Calculated properties

- PbMn3Br8 in R-3m: r2SCAN+U+rVV10 Mn-projected spin moment magnitude from a calculation with spin-orbit coupling 4.58 μ_B
- lithium magnesium protactinium telluride Li2MgPaTe4 in P2/m: r2SCAN+rVV10 Pa-projected spin moment magnitude from a calculation with spin-orbit coupling 0.80 μ_B